Simulation summary

compound, symmetry, system, theory, remark, result
DyNi2P2, I4/mmm, "(100) surface, film thickness 3.8 Å", DFT-PBEsol, -, ⟨d_NN⟩ 2.295 Å; slab thickness between the outermost nuclei 2.094 Å; shortest interatomic distance 2.179 Å
Pt2Cu, P63/mmc, "(0001) surface, 19.7 Å film", DFT-r2SCAN, -, ⟨d_NN⟩ 2.633 Å; slab thickness between the outermost nuclei 17.53 Å; shortest interatomic distance 2.627 Å
HfCoSi, Pnma, "[001], [100] shear strain component = +1.8%", DFT-r2SCAN, -, ⟨d_NN⟩ 2.440 Å; smallest first-neighbour distance of cobalt 2.311 Å; first-shell Co bond distance (max.) 2.461 Å
W4Mo4Cr, Fmmm, "(110) surface, film thickness 8.0 Å", DFT-r2SCAN, -, ⟨d_NN⟩ 2.530 Å; slab thickness between the outermost nuclei 6.897 Å; shortest interatomic distance 2.317 Å
CdHg4S2Se3, Imm2, "(100) surface, film thickness 8.5 Å", DFT-r2SCAN, -, ⟨d_NN⟩ 2.551 Å; slab thickness between the outermost nuclei 7.199 Å; shortest interatomic distance 2.489 Å
Ba2SrPbTe4, P2/m, with the lattice vectors of Ba2SrCaTe4, DFT-r2SCAN, -, ⟨d_NN⟩ 3.366 Å; average Pb-site bond length (6 nearest neighbors) 3.326 Å
Fe4Co3PtNi2, Amm2, "(010) surface, film thickness 5.4 Å", DFT-PBEsol, -, ⟨d_NN⟩ 2.445 Å; slab thickness between the outermost nuclei 3.690 Å; shortest interatomic distance 2.385 Å
BaB2O3F2, P31m, with the lattice vectors of PbB2O3F2, r²SCAN+rVV10, -, ⟨d_NN⟩ 1.618 Å; average Ba-site bond length (3 nearest neighbors) 2.673 Å
MoRh3Al2, P4/mmm, "(110) surface, film thickness 6.1 Å", DFT-r2SCAN, -, ⟨d_NN⟩ 2.541 Å; slab thickness between the outermost nuclei 4.352 Å; shortest interatomic distance 2.496 Å
Sr2Rh3Zn, R-3m, with the lattice vectors of La2Rh3Zn, DFT-r2SCAN, -, ⟨d_NN⟩ 2.715 Å; average Sr-site bond length (16 nearest neighbors) 3.236 Å
ZrTe2, Fd-3m, on the lattice of TiTe2, DFT-r2SCAN, -, ⟨d_NN⟩ 2.863 Å; average Zr-site bond length (6 nearest neighbors) 2.863 Å
ordered Si1.5Ge0.5C3, Cm, +2.4% axial strain along [100] at fixed cross-section, DFT-r2SCAN, -, ⟨d_NN⟩ 1.736 Å; smallest first-neighbour distance of silicon 1.881 Å; first-shell Si bond distance (max.) 2.000 Å
TaRhNiZn, I-4m2, "(100) surface, film thickness 7.7 Å", DFT-r2SCAN, -, ⟨d_NN⟩ 2.560 Å; slab thickness between the outermost nuclei 6.251 Å; shortest interatomic distance 2.490 Å
Au2CdPbS3Te, Cm, on the lattice of Ag2CdPbS3Te, DFT-PBEsol, "doubtful: a control may not isolate what it is meant to, or may not be quite as described", ⟨d_NN⟩ 2.451 Å; average Au-site bond length (4 nearest neighbors) 2.613 Å
3R-InSe, -, "+2.4% equibiaxial strain in (0001), other strain components zero", r²SCAN+D3(BJ), -, ⟨d_NN⟩ 2.671 Å; smallest first-neighbour distance of indium 2.671 Å; first-shell In bond distance (max.) 2.800 Å
Mg2C3, Pnnm, "(001) surface, film thickness 5.6 Å", DFT-HSE06, -, ⟨d_NN⟩ 1.643 Å; slab thickness between the outermost nuclei 3.760 Å; shortest interatomic distance 1.315 Å